Calculated properties

With rVV10, we obtain for InGeTe (R-3m, rhombohedral) a unit cell volume (hexagonal axes, Z = 6) of 589.1 Å³ and a volume per atom of 32.73 Å³.
Calculations on Mn2NiAuAs2 (R3m, rhombohedral) with PET-OMat-S (machine-learned potential) yield a unit cell volume (hexagonal axes, 18 atoms) of 313.4 Å³.
With r2SCAN, we obtain for Ti2NbWC4 (P2/m, monoclinic) a volume of the conventional unit cell (Z = 1) of 83.44 Å³.
Calculations on WV2B6 (P6/mmm, hexagonal) with PET-OMAD-S (machine-learned potential) yield a unit cell volume (Z = 1) of 72.29 Å³.
With r2SCAN+D3(BJ), we obtain for AgAuS (C2/c, monoclinic) a volume of the conventional unit cell (24 atoms) of 529.5 Å³.
Calculations on Cu2InAlS4 (I-42m, tetragonal) with r2SCAN+D3(BJ)-ATM yield a conventional cell volume of 311.4 Å³ and a number of formula units Z of 2.
With PBEsol, we obtain for K7LiO4 (P-43m) a unit cell volume of 237.5 Å³, a number of formula units Z of 1 and a volume per atom of 19.79 Å³.
With SCAN+rVV10, we obtain for GeS2 (P21/c) a unit cell volume of 286.7 Å³, a number of formula units Z of 4 and a volume per atom of 23.89 Å³.